First-principles data

Crystal & Space group & Theory & Result \\
\hline
Mn$_{4}$GaGeC$_{2}$ & P$\bar{6}$m2 & r2SCAN & per-atom electron population of the occupied Ge(4s) states 1.5; centroid of the occupied Ge 4s PDOS (E$_{F}$ = 0) -9.34 eV; per-atom electron population of the occupied Ge(4p) states 2.9; centroid of the occupied Ge 4p PDOS (E$_{F}$ = 0) -4.24 eV; per-atom electron population of the occupied C(2p) states 3.4; centroid of the occupied C 2p PDOS (E$_{F}$ = 0) -5.22 eV \\
Cs$_{2}$NaGaF$_{6}$ & R$\bar{3}$m & r2SCAN & per-atom electron population of the occupied F(2p) states 5.7; occupied F 2p band centre relative to the VBM -0.90 eV \\
MgIrPdZn & Pmmm & r2SCAN & per-atom electron population of the occupied Ir(5d) states 8.6; centroid of the occupied Ir 5d PDOS (E$_{F}$ = 0) -2.08 eV; per-atom electron population of the occupied Pd(4d) states 9.6; centroid of the occupied Pd 4d PDOS (E$_{F}$ = 0) -3.03 eV; per-atom electron population of the occupied Zn(3d) states 10; centroid of the occupied Zn 3d PDOS (E$_{F}$ = 0) -6.85 eV \\
SrIrF$_{6}$ & R$\bar{3}$ & r2SCAN & per-atom electron population of the occupied Ir(5d) states 6.4; occupied Ir 5d band centre relative to the VBM -3.28 eV; per-atom electron population of the occupied F(2p) states 5.6; occupied F 2p band centre relative to the VBM -4.55 eV \\
Mn(HSO4)2·H2O & P21/c & r2SCAN+U+rVV10 & per-atom electron population of the occupied Mn(3d) states 5.1; occupied Mn 3d band centre relative to the VBM -1.76 eV; per-atom electron population of the occupied H(1s) states 0.4; occupied H 1s band centre relative to the VBM -8.60 eV; per-atom electron population of the occupied S(3p) states 1.3; occupied S 3p band centre relative to the VBM -7.45 eV \\
PuI$_{3}$ & Cmcm & r2SCAN+rVV10 & per-atom electron population of the occupied Pu(6d) states 2.1; per-atom electron population of the occupied Pu(5f) states 5.3; occupied Pu 5f band centre relative to the VBM -0.95 eV; per-atom electron population of the occupied I(5p) states 5.1; occupied I 5p band centre relative to the VBM -2.31 eV \\
CdReO$_{4}$I & C2/m & r2SCAN & per-atom electron population of the occupied I(5p) states 5.5; occupied I 5p band centre relative to the VBM -1.23 eV \\
Na$_{2}$MnP$_{2}$O$_{7}$ & P$\bar{1}$ & r2SCAN+U & per-atom electron population of the occupied Mn(3d) states 5.2; occupied Mn 3d band centre relative to the VBM -1.88 eV; per-atom electron population of the occupied P(3p) states 1.1; occupied P 3p band centre relative to the VBM -6.26 eV; per-atom electron population of the occupied O(2p) states 5.1; occupied O 2p band centre relative to the VBM -3.92 eV \\
Eu$_{3}$InO$_{6}$ & Cmc2$_{1}$ & r2SCAN & per-atom electron population of the occupied In(5p) states 0.7; occupied In 5p band centre relative to the VBM -3.27 eV; per-atom electron population of the occupied O(2p) states 4.8; occupied O 2p band centre relative to the VBM -2.33 eV \\
La$_{4}$Rh$_{2}$Pd$_{5}$ & P2/m & r2SCAN & per-atom electron population of the occupied Pd(4d) states 9.3; centroid of the occupied Pd 4d PDOS (E$_{F}$ = 0) -3.03 eV \\
C$_{12}$H$_{14}$MnN$_{4}$O$_{14}$ & P$\bar{1}$ & r2SCAN+U+rVV10 & per-atom electron population of the occupied Mn(3d) states 5.1; occupied Mn 3d band centre relative to the VBM -2.40 eV; per-atom electron population of the occupied C(2p) states 2.4; occupied C 2p band centre relative to the VBM -6.33 eV; per-atom electron population of the occupied O(2p) states 4.7; occupied O 2p band centre relative to the VBM -4.66 eV \\
LaNi$_{4}$Ga$_{8}$ & I4/mmm & r2SCAN & per-atom electron population of the occupied Ga(4s) states 1.0; centroid of the occupied Ga 4s PDOS (E$_{F}$ = 0) -6.99 eV; per-atom electron population of the occupied Ga(4p) states 2.2; centroid of the occupied Ga 4p PDOS (E$_{F}$ = 0) -4.26 eV \\
C14H12N2S4 & P21/c & r2SCAN+rVV10 & per-atom electron population of the occupied S(3p) states 3.8; occupied S 3p band centre relative to the VBM -3.42 eV \\
Ba$_{3}$WO$_{5}$Cl$_{2}$ & Cmcm & r2SCAN & per-atom electron population of the occupied Ba(5p) states 5.9; occupied Ba 5p band centre relative to the VBM -10.62 eV; per-atom electron population of the occupied W(5d) states 3.1; occupied W 5d band centre relative to the VBM -3.82 eV; per-atom electron population of the occupied O(2p) states 5.1; occupied O 2p band centre relative to the VBM -2.00 eV \\
brownmillerite-type Ca$_{2}$MnGaO$_{5}$ & Ima2 & r2SCAN+U & per-atom electron population of the occupied Mn(3d) states 4.9; centroid of the occupied Mn 3d PDOS (E$_{F}$ = 0) -4.07 eV; per-atom electron population of the occupied Ga(4s) states 0.5; centroid of the occupied Ga 4s PDOS (E$_{F}$ = 0) -6.93 eV; per-atom electron population of the occupied Ga(4p) states 0.8; centroid of the occupied Ga 4p PDOS (E$_{F}$ = 0) -4.67 eV \\
Y8CuGa2 & C2/m & r2SCAN & per-atom electron population of the occupied Ga(4p) states 2.6; centroid of the occupied Ga 4p PDOS (E$_{F}$ = 0) -1.73 eV \\
AgMgSe2 & P4/mmm & r2SCAN & per-atom electron population of the occupied Ag(4d) states 9.7; centroid of the occupied Ag 4d PDOS (E$_{F}$ = 0) -4.27 eV; per-atom electron population of the occupied Se(4p) states 5.0; centroid of the occupied Se 4p PDOS (E$_{F}$ = 0) -2.82 eV \\
WMo$_{2}$ & Cmcm & r2SCAN & per-atom electron population of the occupied W(5d) states 4.8; centroid of the occupied W 5d PDOS (E$_{F}$ = 0) -3.12 eV; per-atom electron population of the occupied Mo(4d) states 5.2; centroid of the occupied Mo 4d PDOS (E$_{F}$ = 0) -3.04 eV \\
Chevrel phase NpMo6Se8 & R-3 & r2SCAN & per-atom electron population of the occupied Np(6d) states 1.8; per-atom electron population of the occupied Np(5f) states 4.2; centroid of the occupied Np 5f PDOS (E$_{F}$ = 0) -0.97 eV; per-atom electron population of the occupied Mo(4d) states 5.2; centroid of the occupied Mo 4d PDOS (E$_{F}$ = 0) -2.45 eV; per-atom electron population of the occupied Se(4p) states 4.4 \\
CsGaHP$_{3}$O$_{10}$ & C2 & r2SCAN & per-atom electron population of the occupied H(1s) states 0.4; occupied H 1s band centre relative to the VBM -7.18 eV; per-atom electron population of the occupied P(3p) states 1.1; occupied P 3p band centre relative to the VBM -5.42 eV; per-atom electron population of the occupied O(2p) states 5.0; occupied O 2p band centre relative to the VBM -2.86 eV \\
La$_{6}$NiIr$_{2}$Pt & R3 & r2SCAN & per-atom electron population of the occupied La(5d) states 2.1; centroid of the occupied La 5d PDOS (E$_{F}$ = 0) -2.20 eV; per-atom electron population of the occupied La(4f) states 0.2; centroid of the occupied La 4f PDOS (E$_{F}$ = 0) -2.13 eV; per-atom electron population of the occupied Ni(3d) states 8.9; centroid of the occupied Ni 3d PDOS (E$_{F}$ = 0) -1.97 eV \\
Ca$_{5}$Sn$_{2}$Sb & I4/mcm & r2SCAN & per-atom electron population of the occupied Sb(5p) states 4.9; occupied Sb 5p band centre relative to the VBM -2.31 eV \\
Sr$_{2}$MgPd$_{4}$Bi$_{3}$ & P$\bar{4}$m2 & r2SCAN+rVV10 & per-atom electron population of the occupied Pd(4d) states 9.5; centroid of the occupied Pd 4d PDOS (E$_{F}$ = 0) -3.08 eV; per-atom electron population of the occupied Bi(6s) states 1.7; centroid of the occupied Bi 6s PDOS (E$_{F}$ = 0) -11.44 eV; per-atom electron population of the occupied Bi(6p) states 3.9; centroid of the occupied Bi 6p PDOS (E$_{F}$ = 0) -3.08 eV \\
triclinic (NH$_{4}$)$_{2}$Mo$_{4}$O$_{13}$ & - & r2SCAN+rVV10 & per-atom electron population of the occupied N(2p) states 4.2; occupied N 2p band centre relative to the VBM -6.51 eV; per-atom electron population of the occupied H(1s) states 0.4; occupied H 1s band centre relative to the VBM -6.56 eV; per-atom electron population of the occupied Mo(4d) states 3.4; occupied Mo 4d band centre relative to the VBM -3.61 eV \\
Sr$_{5}$Si$_{2}$N$_{6}$ & C2/c & r2SCAN & per-atom electron population of the occupied Si(3p) states 1.1; occupied Si 3p band centre relative to the VBM -3.66 eV; per-atom electron population of the occupied N(2p) states 4.7; occupied N 2p band centre relative to the VBM -1.98 eV \\
CsTaCl$_{2}$F$_{4}$ & P4$_{2}$/mcm & r2SCAN & per-atom electron population of the occupied F(2p) states 5.5; occupied F 2p band centre relative to the VBM -2.81 eV \\
Cs$_{2}$Co$_{3}$FeF$_{12}$ & R$\bar{3}$m & r2SCAN+U & per-atom electron population of the occupied Cs(5p) states 6.0; centroid of the occupied Cs 5p PDOS (E$_{F}$ = 0) -7.00 eV; per-atom electron population of the occupied Co(3d) states 6.9; centroid of the occupied Co 3d PDOS (E$_{F}$ = 0) -3.64 eV; per-atom electron population of the occupied Fe(3d) states 5.5; centroid of the occupied Fe 3d PDOS (E$_{F}$ = 0) -6.99 eV \\
SrCaAgTe$_{3}$ & Cmcm & r2SCAN+rVV10 & per-atom electron population of the occupied Ag(4d) states 9.8; centroid of the occupied Ag 4d PDOS (E$_{F}$ = 0) -4.13 eV; per-atom electron population of the occupied Te(5s) states 1.9; centroid of the occupied Te 5s PDOS (E$_{F}$ = 0) -10.30 eV; per-atom electron population of the occupied Te(5p) states 5.0; centroid of the occupied Te 5p PDOS (E$_{F}$ = 0) -1.65 eV \\
K$_{2}$SnP$_{2}$O$_{7}$ & P2$_{1}$/c & r2SCAN & per-atom electron population of the occupied K(3p) states 6.0; occupied K 3p band centre relative to the VBM -11.63 eV; per-atom electron population of the occupied Sn(5s) states 1.6; occupied Sn 5s band centre relative to the VBM -3.25 eV; per-atom electron population of the occupied Sn(5p) states 1.1; occupied Sn 5p band centre relative to the VBM -3.02 eV \\
MnSbTe & P2$_{1}$/c & r2SCAN+rVV10 & per-atom electron population of the occupied Te(5s) states 1.8; centroid of the occupied Te 5s PDOS (E$_{F}$ = 0) -11.95 eV; per-atom electron population of the occupied Te(5p) states 4.5; centroid of the occupied Te 5p PDOS (E$_{F}$ = 0) -3.52 eV \\
Sb2Si3O9 & P63/m & r2SCAN+rVV10 & per-atom electron population of the occupied Sb(5s) states 1.6; occupied Sb 5s band centre relative to the VBM -5.55 eV; per-atom electron population of the occupied Sb(5p) states 1.4; occupied Sb 5p band centre relative to the VBM -3.88 eV; per-atom electron population of the occupied Si(3p) states 0.9; occupied Si 3p band centre relative to the VBM -5.32 eV \\
AgPdIrO$_{4}$ & Imma & r2SCAN & per-atom electron population of the occupied O(2p) states 4.9; centroid of the occupied O 2p PDOS (E$_{F}$ = 0) -4.56 eV \\